Simulation summary

V11RuSi4 (I-42m), spin-orbit: if heavy; anisotropic Eliashberg theory in r²SCAN; anisotropic Eliashberg Tc (r2SCAN, with any spin-orbit correction) 14.6 K